{"formula": "Mn6Au2Sn", "sg": "Cmcm", "xc": "r²SCAN", "largest local moment [μ_B]": 4.05, "magnetic polarization J [T]": 0.00, "Fermi-level spin polarization magnitude [%]": 0.0, "energy gain of the FM state over the most stable alternative spin configuration [meV per magnetic atom]": -240}
{"formula": "MnAgRbO3", "sg": "#11", "xc": "r2SCAN+U", "cell volume per atom [Å³ per atom]": 16.3}
{"formula": "TlCuZrSe3", "sg": "Cmcm", "xc": "HSE06, on r2SCAN's cells", "dE_g/dP (HSE06) [meV per GPa]": -5.7}
{"formula": "CuCo", "sg": "#12", "case": "(100) surface plane, film 16.4 angstroms in thickness", "xc": "PBE", "DOS within ~0.2 eV of EF [states/eV per atom]": 0.882, "spin polarization around the Fermi energy [%]": -60.85, "highest spin magnetic moment among all atomic sites [μ_B]": 1.713}
{"formula": "K2SiP2", "sg": "#72", "xc": "r2SCAN+rVV10, with polar phonons by Feynman's polaron", "phonon-renormalised electron mass (Fröhlich polaron) [m_e]": 1.005}
{"formula": "InCa2S2Br3", "sg": "#12", "xc": "r²SCAN", "D_calc [g cm⁻³]": 3.44, "energy relative to the most stable decomposition products [meV/atom]": 88, "E_coh [eV/atom]": 3.82}
{"formula": "KNa5O3", "sg": "R-3m", "xc": "r2SCAN+rVV10", "cell volume per atom [Å³ per atom]": 15.4}
{"formula": "Ge2SbAuTe5", "sg": "#156", "case": "(11-20) surface plane, film 8.6 angstroms in thickness", "xc": "PBE", "average nearest-neighbour interatomic distance [angstrom]": 2.728, "separation of the film's two opposite outermost atomic planes [angstrom]": 8.575, "minimum interatomic distance [angstrom]": 2.588}